Calculated properties

When ScTiAu2 (Pmma) is calculated with DFT-HSE06 (remark: doubtful: the cell isn't fully relaxed; another spin order may be lower), the total spin moment is 1.68 μB per formula unit.
When Ba6CoNi2Ge3 (Cm) is calculated with HSEsol (remark: another spin order may be lower), the total spin moment is 2.25 μB per formula unit.